DFT results

Crystal, Space group, Functional, Volume [Å³ per atom]
Ta2NbRh, P4/mmm, HSE, 16.6